calcium zirconate (CaZrO$_3$) (#148) by DFT-PBEsol => c$_{33}$ 172.1 GPa, c$_{44}$ 55.92 GPa, Hill-averaged Poisson ratio 0.306, polycrystalline P-wave velocity 6.988 km s⁻¹, polycrystalline shear wave velocity 3.695 km s⁻¹, elastic-constant Debye temperature T$_D$ 517.1 K
TiAl (110) [P4/mmm]/ZnCl$_2$ (010) [Pna2$_1$] by r²SCAN+rVV10 (remark: this method failed a lab check: work of separation) => interfacial work of separation 1.05 J m⁻²